Simulation summary

[PET-MAD-S 1.6 (machine-learned potential)] Cd₂AuPtLa [#129]: lowest optical phonon at the zone centre (negative if imaginary) = 39.50 cm⁻¹
[PBEsol] RhSrF₆ [#148]: lowest optical phonon at the zone centre (negative if imaginary) = 73.91 cm⁻¹
[r2SCAN] VLiF₆ [#225]: lowest optical phonon at the zone centre (negative if imaginary) = -40.37 cm⁻¹, mean electronic relative permittivity = 2.311, long-wavelength refractive index (mean over directions) = 1.520, birefringence (extraordinary less ordinary index) = 0.000
[r2SCAN] Co₄Mn₃Ge [#139], (100) plane strained biaxially by +1.6%: lowest optical phonon at the zone centre (negative if imaginary) = 167.8 cm⁻¹
[r2SCAN] MgKSb [#194] (remark: doubtful: two programs disagree under PBEsol): lowest optical phonon at the zone centre (negative if imaginary) = 43.35 cm⁻¹
[r²SCAN+rVV10] TiSnS₂Se₂ [#156], at a pressure of 8 GPa: lowest optical phonon at the zone centre (negative if imaginary) = 29.61 cm⁻¹
[PET-OMat-S (machine-learned potential)] Pd₆AlHf [#123]: lowest optical phonon at the zone centre (negative if imaginary) = 56.19 cm⁻¹
[PET-OMat-S (machine-learned potential)] RhLaSiN [#129]: lowest optical phonon at the zone centre (negative if imaginary) = 92.30 cm⁻¹
[r2SCAN] ordered CsSnCl₂.₅I₀.₅ [#38], (001) plane strained biaxially by +1%: lowest optical phonon at the zone centre (negative if imaginary) = -95.39 cm⁻¹
[LDA] Pt₂NbMg [#123]: lowest optical phonon at the zone centre (negative if imaginary) = 93.90 cm⁻¹
[r2SCAN] GdSeF [#129]: lowest optical phonon at the zone centre (negative if imaginary) = 79.46 cm⁻¹
[r2SCAN] W₃Te₄ [#176], ε_[11̄00] = -1.5%, uniaxial: lowest optical phonon at the zone centre (negative if imaginary) = 47.21 cm⁻¹
[LDA] ScRbS₂O₈ [#164]: lowest optical phonon at the zone centre (negative if imaginary) = -76.53 cm⁻¹, mean electronic relative permittivity = 2.741, long-wavelength refractive index (mean over directions) = 1.656, birefringence (extraordinary less ordinary index) = -0.048; vs measured: ScRbS2O8 (phase not stated): refractive index 1.548 (single crystal, at 589 nm, least principal value)
[SevenNet-0 (machine-learned potential)] c-boron phosphide, applied [110]–[001] shear of +1.5%: lowest optical phonon at the zone centre (negative if imaginary) = 571.5 cm⁻¹
[LDA] CuIrSc₂ [#225], (110) plane strained biaxially by +2.4%: lowest optical phonon at the zone centre (negative if imaginary) = 98.22 cm⁻¹
[HSE06] BaSrLaRuO6 [R3], -1.5% uniaxial strain along [11-20] (remark: not the ground state): lowest optical phonon at the zone centre (negative if imaginary) = 64.74 cm⁻¹
[PBEsol] ordered In₀.₈Al₀.₂P₀.₂As₀.₈ [#160], ε_[112̄0] = -2%, uniaxial: lowest optical phonon at the zone centre (negative if imaginary) = 32.01 cm⁻¹
[SevenNet-0+D3(BJ) (machine-learned potential)] CaBa₂B₂Se₄O₂ [#2]: lowest optical phonon at the zone centre (negative if imaginary) = 39.77 cm⁻¹
[BLYP] TlIrNbLi [#216]: lowest optical phonon at the zone centre (negative if imaginary) = 129.2 cm⁻¹
[PBEsol] CuNi₂Sb [#225]: lowest optical phonon at the zone centre (negative if imaginary) = 155.3 cm⁻¹
[SevenNet-l3i5 (machine-learned potential)] Cu₂GeS₂Te [#44], +2% uniaxial deformation along [010], cell otherwise fixed: lowest optical phonon at the zone centre (negative if imaginary) = 65.30 cm⁻¹
[PBEsol] Ga₂InLuN₄ [#156]: lowest optical phonon at the zone centre (negative if imaginary) = 50.53 cm⁻¹
[rigid-ion Morse (force field)] Zr₃Ba₄O₁₀ [#139]: lowest optical phonon at the zone centre (negative if imaginary) = 50.62 cm⁻¹
[PBEsol] Nb₂HfN [#129], (001) plane strained biaxially by +1%: lowest optical phonon at the zone centre (negative if imaginary) = 72.84 cm⁻¹
[MACE-MPA-0 (machine-learned potential)] KCs₂HS₂O₈ [#12]: lowest optical phonon at the zone centre (negative if imaginary) = -371.0 cm⁻¹
[PBEsol] Nb₂S₅ [#12]: lowest optical phonon at the zone centre (negative if imaginary) = -90.17 cm⁻¹
[PBEsol] ordered LiGaS₀.₅Te₁.₅ [#5]: lowest optical phonon at the zone centre (negative if imaginary) = 52.85 cm⁻¹, mean electronic relative permittivity = 7.254, long-wavelength refractive index (mean over directions) = 2.693
[HSE06] ordered K₀.₂₅Rb₀.₇₅SrBi [#107]: lowest optical phonon at the zone centre (negative if imaginary) = 22.23 cm⁻¹
[PET-OMat-S (machine-learned potential)] Cd4BeS4Se [R3m]: lowest optical phonon at the zone centre (negative if imaginary) = 26.96 cm⁻¹
[r2SCAN] calcium metaplumbate [#148], at the lattice parameters of CaSnO₃: lowest optical phonon at the zone centre (negative if imaginary) = 104.6 cm⁻¹, mean electronic relative permittivity = 4.244, long-wavelength refractive index (mean over directions) = 2.060, birefringence (extraordinary less ordinary index) = -0.132
[r2SCAN] ZnCuPdLa [#160], (112̄0) plane strained biaxially by -2.4%: lowest optical phonon at the zone centre (negative if imaginary) = 81.13 cm⁻¹
[PBEsol] Sr₂BaS₃ [#71]: lowest optical phonon at the zone centre (negative if imaginary) = -98.68 cm⁻¹, mean electronic relative permittivity = 4.911, long-wavelength refractive index (mean over directions) = 2.216